Crystal; Symmetry; Case; Theory; Result
tetragonal ordered TiIn0.5Ga0.5; P4/mmm, tetragonal; hafnium atom occupying a titanium lattice site, site fraction 1/16; DFT-r2SCAN; "lattice constant a 2.905 Å; lattice parameter c 8.220 Å; ⟨d_NN⟩ (dopant site, 12-fold coordination) 2.944 Å; relative variation of the volume per atom 0.968 %"
trigonal BaBePH; P3m1, trigonal; boron atom occupying a beryllium lattice site, site fraction 1/9; DFT-r2SCAN; "lattice constant a 3.981 Å; lattice parameter c 4.996 Å; average distance from the dopant site to its nearest neighbor 1.249 Å; relative variation of the volume per atom -1.534 %"
24R-SiC; R3m, rhombohedral; gallium atom occupying a silicon lattice site (site 3 of 8), Ga doping level: 3.12%; DFT-r2SCAN; "lattice constant a 3.083 Å; lattice parameter c 60.63 Å; ⟨d_NN⟩ (dopant site, 4-fold coordination) 1.993 Å; relative variation of the volume per atom 0.600 %"
Nb5Ir; Cmmm; at 4 GPa; DFT-r2SCAN; "lattice constant a 4.542 Å; length of lattice vector b 9.746 Å; lattice parameter c 4.569 Å; volumetric mass density 10.78 g/cc; average nearest-neighbor distance ⟨d_NN⟩ 2.780 Å"